DFT results

Compound & Space group & System & Method & Result \\
\hline
rubidium strontium tin sulfide (Rb$_{2}$SrSnS$_{4}$) & I-42m & at the lattice parameters of K$_{2}$SrSnS$_{4}$ & DFT-r2SCAN & minimum optical phonon frequency ω$_{min}$ at the Γ point (imaginary modes negative) 71.49 cm^-1; relative permittivity ε$_{r}$ (electronic contribution, averaged over directions) 4.297; long-wavelength refractive index n$_{∞}$ averaged over polarisation directions 2.073; double refraction (n$_{e}$ − n$_{o}$) 0.076 \\
Mg-Au-Ga compound Mg$_{4}$AuGa & I422 & at the lattice parameters of Mg$_{4}$CuGa & PET-OMat-S (machine-learned potential) & minimum optical phonon frequency ω$_{min}$ at the Γ point (imaginary modes negative) 87.75 cm^-1 \\
In2GaAlSb3As & P1 & - & PET-MAD-S 1.6 (machine-learned potential) & minimum optical phonon frequency ω$_{min}$ at the Γ point (imaginary modes negative) 51.70 cm^-1 \\
ordered Sr$_{0.5}$Ca$_{1.5}$VO$_{4}$ & Amm2 & - & SevenNet-0 (machine-learned potential) & minimum optical phonon frequency ω$_{min}$ at the Γ point (imaginary modes negative) -101.5 cm^-1 \\
RuCu & Amm2 & - & SevenNet-l3i5 (machine-learned potential) & minimum optical phonon frequency ω$_{min}$ at the Γ point (imaginary modes negative) 95.76 cm^-1 \\
SrZnSO5 & C2/c & - & r²SCAN+D3(BJ)-ATM & minimum optical phonon frequency ω$_{min}$ at the Γ point (imaginary modes negative) -241.9 cm^-1; relative permittivity ε$_{r}$ (electronic contribution, averaged over directions) 3.938; long-wavelength refractive index n$_{∞}$ averaged over polarisation directions 1.984 \\
Li-Sc-Au-Al compound LiScAuAl & F-43m & - & DFT-PBEsol & minimum optical phonon frequency ω$_{min}$ at the Γ point (imaginary modes negative) 176.5 cm^-1; relative permittivity ε$_{r}$ (electronic contribution, averaged over directions) 19.61; long-wavelength refractive index n$_{∞}$ averaged over polarisation directions 4.428; double refraction (n$_{e}$ − n$_{o}$) 0.000 \\
ordered Ga$_{0.5}$Al$_{0.5}$P & R-3m & biaxial ε$_{∥}$ = +3%, (0001) plane & GFN1-xTB (tight binding) & minimum optical phonon frequency ω$_{min}$ at the Γ point (imaginary modes negative) 48.95 cm^-1 \\
ordered Ga$_{0.4}$Al$_{0.6}$P$_{0.6}$Sb$_{0.4}$ & Imm2 & - & PET-OMAD-S (machine-learned potential) & minimum optical phonon frequency ω$_{min}$ at the Γ point (imaginary modes negative) 59.71 cm^-1; lattice thermal conductivity (κ$_{xx}$ + κ$_{yy}$ + κ$_{zz}$)/3 at 300 K 19.13 W m⁻¹ K⁻¹; mean κ$_{lat}$ of the monoisotopic crystal at T = 300 K 19.43 W m⁻¹ K⁻¹ \\
Nb-Ru compound NbRu$_{2}$ & Fd-3m & - & DFT-r2SCAN & minimum optical phonon frequency ω$_{min}$ at the Γ point (imaginary modes negative) -128.0 cm^-1 \\
RaCd2P2 & P-3m1 & - & DFT-PBEsol & minimum optical phonon frequency ω$_{min}$ at the Γ point (imaginary modes negative) 65.69 cm^-1 \\
Sn$_{3}$Si$_{6}$C & Imm2 & biaxial ε$_{∥}$ = +2%, (001) plane & DFT-PBEsol & minimum optical phonon frequency ω$_{min}$ at the Γ point (imaginary modes negative) 54.18 cm^-1 \\